Calculated properties

Cu2GeO4 (C2/m); r²SCAN+U; net magnetic moment μ 0.00 μB per atom
rhombohedral Pt3MnCa2 (R-3m); r2SCAN; enthalpy of formation -0.94 eV per atom
LaCoC (P21/c); r2SCAN; imaginary part of the interband dielectric function at 3 eV 14; imaginary part of the interband dielectric function at 5 eV 9.1
trigonal Zn2CaAs2 (P-3m1); r2SCAN; 11 component of the elastic stiffness tensor in Voigt notation 138 GPa; 12 component of the elastic stiffness tensor in Voigt notation 36.5 GPa; 13 component of the elastic stiffness tensor in Voigt notation 31.2 GPa; 33 component of the elastic stiffness tensor in Voigt notation 116 GPa; 44 component of the elastic stiffness tensor in Voigt notation 31.5 GPa; 14 component of the elastic stiffness tensor in Voigt notation 4.7 GPa
Li4SeS (I41/amd); r²SCAN + SOC; valence-band spin-orbit splitting Δ_SO 0.25 eV; hole-band spin splitting 0.00 meV; spin-splitting parameter α of the valence band 0.00 eV Å; conduction band spin-splitting energy 0.00 meV; linear spin-splitting coefficient of the conduction band 0.00 eV Å
trigonal PtFeRe (P3m1); HSE06 (remark: not the ground state; doubtful); volume 14.3 Å³/atom
C15 TaV2 (Fd-3m); PET-MAD-S 1.6 (machine-learned potential); bulk modulus B_0 171 GPa [experiment: bulk modulus = 200 GPa (C15, at low temperatures)]
tetragonal Ni9FeHf2 (P4/mmm); r²SCAN + SOC; total spin magnetisation (μ₀M_spin) 0.44 T
monoclinic C4Cl2F6Te (C2/c); SevenNet-0+D3(BJ) (machine-learned potential); enthalpy of formation -0.82 eV per atom
tetragonal Cu2GdKF8 (I422); r²SCAN+U; electric field gradient (EFG) V_zz at fluorine nuclei 8.99 ×10²¹ V/m²; EFG asymmetry (F) 0.28
NbCo7 (Fm-3m), neutral Co-on-Nb antisite, 32-atom cell, Nb-rich; LDA (remark: doubtful: it includes the strain energy of another functional's geometry); ΔE_f 0.74 eV
HfO2, C migration by the interstitial mechanism, monoclinic, charge -2; RPA+ on HSE06's orbitals (remark: this method missed its lab check); ΔE_m for migration in the (1 0 0) plane 2.06 eV